When the (100) surface of CaRh2Al2 (P4/mbm) (7.4 Å film) is calculated with PBEsol, the density of states within about 0.2 eV of the Fermi energy is 0.465 states/eV per atom.

When BaAsF5 (Pbcm) is calculated with r2SCAN, the percentage change in lattice constant a for a volume change of 1% is 0.34, the percent change in lattice parameter b per 1% change in volume is 0.45 and the percent change in lattice parameter c per 1% change in volume is 0.21.

We ran r2SCAN shifted to the HSE06 gap on NaTl2GdF6 (I4/m) and found that its refractive index in the long-wavelength limit is 1.71, its high-frequency relative permittivity is 2.94, its refractive index n (λ = 589 nm) is 1.74, its birefringence in the long-wavelength limit is 0.000, its birefringence at 589 nm is 0.002 and its Abbe number V_d is 35.

When CuTi2Zn (Fm-3m) is calculated with r2SCAN, the unscreened plasma energy of the conduction electrons is 3.96 eV, the lowest plasmon excitation energy is 14.37 eV, the solar absorptance of an opaque sample is 47 %, the luminous transmittance T_lum for a 10 nm thin film is 25 % and the mean interband ε″ (800–2500 nm) is 23.

We ran r2SCAN on Ag3B5Pt9 (P-62m) and found that its ε′(633 nm) is -0.41 and its imaginary dielectric function ε_2(633 nm) is 23.

When HfTi5 (P-62m) is calculated with r2SCAN, the ⟨V_Bader⟩(Hf) is 26.2 Å^3 and the ⟨V_Bader⟩(Ti) is 16.4 Å^3.

We ran r2SCAN on AsBaFIr (P4/nmm) and found that its ⟨V_Bader⟩(Ba) is 24.1 Å^3, its ⟨V_Bader⟩(Ir) is 20.5 Å^3, its ⟨V_Bader⟩(As) is 22.2 Å^3 and its ⟨V_Bader⟩(F) is 14.6 Å^3.

We ran r2SCAN+rVV10 on NbS6Ta2 (C2/m) and found that its partial DOS of Ta 5d states at E_F per eV and Ta atom is 0.66, its partial DOS of Nb 4d states at E_F per eV and Nb atom is 1.06 and its partial DOS of S 3p states at E_F per eV and S atom is 0.16.

We ran r2SCAN+U on spiroffite (Mn2O8Te3) and found that its d_NN(Te–O) is 1.87 Å and its d_NN(Mn–O) is 2.09 Å.

We ran r2SCAN on Ca2Ir2Ga (C2/c) and found that its main component V_zz of the EFG tensor at Ca is 3.91 ×10²¹ V/m², its Ca quadrupolar asymmetry parameter η_Q is 0.74, its Ca quadrupolar coupling magnitude is 3.86 MHz, its highest nuclear quadrupole resonance frequency of calcium is 0.778 MHz, its main component V_zz of the EFG tensor at Ga is -9.86 ×10²¹ V/m² and its Ga quadrupolar asymmetry parameter η_Q is 0.66.

We ran r2SCAN on a neutral magnesium-on-gallium antisite defect in Ga2Mg3PdY3 (P31m) (27-site supercell, all Δμ = 0 relative to the elemental phases) and found that its formation energy is 2.00 eV.

We ran r2SCAN+rVV10 on Ta5Te2 (I4/mmm) and found that its layer exfoliation energy is 33.0 meV/Å^2, its exfoliation energy is 56 meV atom⁻¹, its single-layer electronic density of states at the Fermi energy is 0.57 per eV per atom, its work function W of the 2D sheet is 3.84 eV and its monolayer thickness t (top to bottom atomic plane) is 9.21 Å.

When MnOs5V4 (Amm2) is calculated with r2SCAN, the formation energy per atom is -0.15 eV atom⁻¹.

We ran r2SCAN on O6PaPuV (P-31c) and found that its energy above the convex hull is 148 meV atom⁻¹, its E_coh per atom is 6.80 eV atom⁻¹, its volumetric mass density is 8.39 g cm⁻³ and its formation energy per atom including spin-orbit coupling is -3.341 eV atom⁻¹.

We ran r2SCAN on Sc5PtAl4 (P4/mmm) and found that its plasma energy ħω_p is 3.21 eV, its root mean square (RMS) electron velocity on the Fermi surface is 4.38 ×10⁵ m/s, its resistivity–mean free path product (ρλ) is 22.2 ×10⁻¹⁶ Ω m², its smallest intraband plasma frequency is 2.41 eV, its largest principal value of ω_p is 3.54 eV and its ρλ product along the best axis is 18.4 ×10⁻¹⁶ Ω m².

We ran r2SCAN+SOC on electrons in LiCa2C3H (P4/mbm) and found that its 300 K Seebeck coefficient when doped to 1e+18 carriers per cubic centimeter is -578 μV/K, its 300 K Seebeck coefficient when doped to 1e+19 carriers per cubic centimeter is -380 μV/K, its 300 K Seebeck coefficient when doped to 1e+20 carriers per cubic centimeter is -187 μV/K and its 300 K Seebeck coefficient when doped to 1e+21 carriers per cubic centimeter is -52 μV/K.

We ran PET-OMat-S (machine-learned potential) on a neutral germanium-on-carbon antisite defect (site 2 of 2) in C3Ge3Si2 (Fmm2) (40-site supercell, all Δμ = 0 relative to the elemental phases) and found that its formation energy is 0.34 eV.

When C17H15BrO (C2) is calculated with r2SCAN+rVV10, the occupation n_2p per C atom is 2.8, the centroid of the occupied C 2p PDOS (E_VBM = 0) is -4.49 eV, the occupation n_1s per H atom is 0.7, the centroid of the occupied H 1s PDOS (E_VBM = 0) is -5.43 eV, the occupation n_2p per O atom is 4.6 and the centroid of the occupied O 2p PDOS (E_VBM = 0) is -3.90 eV.

We ran r2SCAN+rVV10 with HSE06 band edges on O on Cl's site in Mg(NH3)2Cl2 (C2/m) (remark: The perfect crystal gains by a distortion that a defect or a carrier set off in another calculation, so it is probably unstable at 0 K, and these numbers are for the undistorted form) and found that its ZPL of the conduction-band-to-defect transition (initial charge state 0) is 3.68 eV, its relaxation energy E_rel (electron capture, initial charge 0) is 1.65 eV, its avg. phonon energy (e⁻ capture at q = 0) is 57 meV, its configuration-coordinate crossing-point barrier for electron capture by the 0 charge state is 0.63 eV, its emission peak energy for radiative electron capture in charge state 0 is 2.03 eV and its PL FWHM (300 K, electron capture, initial charge 0) is 0.81 eV.

We ran r2SCAN+rVV10 on Sn(100)/single-layer MoSSe (Se side down) and found that its work of separation without relaxation is 0.411 J/m^2, its interfacial spacing is 3.38 Å, its contact work function is 4.22 eV and its vacuum-level shift ΔE_vac upon sheet adsorption is 1.00 eV.

When Cu9EuMg2 (P6_3/mmc) is calculated with r2SCAN, the Mg quadrupolar coupling magnitude is 0.382 MHz and the highest nuclear quadrupole resonance frequency of magnesium is 0.115 MHz.

When Ni2SnTa (P6_3/mmc) is calculated with r2SCAN, the ⟨V_Bader⟩(Ni) is 13.2 Å^3, the ⟨V_Bader⟩(Ta) is 14.8 Å^3 and the ⟨V_Bader⟩(Sn) is 17.8 Å^3.

When C8H12FeN2O4S (Pmc21) is calculated with r2SCAN+rVV10, the C44 is 19.1 GPa, the C55 is 5.5 GPa and the C66 is 3.1 GPa.

We ran r2SCAN on Sc4C2SBr (R-3m) and found that its shear modulus is 72 GPa and its E-modulus is 177 GPa.

We ran r2SCAN+rVV10 on CsGd2Ag3Te5 (Cmcm) and found that its energy above the convex hull is 0.0 meV atom⁻¹, its E_coh per atom is 3.89 eV atom⁻¹, its volumetric mass density is 6.82 g cm⁻³ and its formation energy per atom including spin-orbit coupling is -1.033 eV atom⁻¹.

We ran r2SCAN on a (01-1)-oriented surface of In2O5P (P-1) (O-terminated, with O beneath) and found that its outward relaxation of surface O atoms relative to the slab center is -0.57 Å.

When a crystalline TaZr/amorphous ZrO2 gate stack, with 2 interfacial O atoms per nm² is calculated with r2SCAN with HSE06 band edges (remark: a learned potential made the glass; doubtful), the p-type barrier height is 4.166 eV.

When Ir2MgMn (P4/mmm) is calculated with r2SCAN, the cell volume per atom is 14.2 Å^3/atom.

We ran r2SCAN on ordered Zr0.5Ti0.5As0.5P0.5 (P-6m2) and found that its Fermi-level density of states is 0.33 per eV per atom.

We ran r2SCAN on InRh3Se2Sn (R-3m) and found that its DOS at the Fermi level (SOC included) is 0.20 per eV per atom.

When HSeY (P-6m2) is calculated with r2SCAN, the one-dimensional rms displacement of Y atoms at 298 K is 0.067 Å, the one-dimensional rms displacement of H atoms at 298 K is 0.140 Å and the one-dimensional rms displacement of Se atoms at 298 K is 0.072 Å.

When Li3S6SmTb2 (C2/m) is calculated with r2SCAN shifted to the HSE06 gap, the refractive index in the long-wavelength limit is 2.34, the high-frequency relative permittivity is 5.46, the refractive index n (λ = 589 nm) is 2.46, the birefringence in the long-wavelength limit is 0.099, the birefringence at 589 nm is 0.120 and the Abbe number V_d is 14.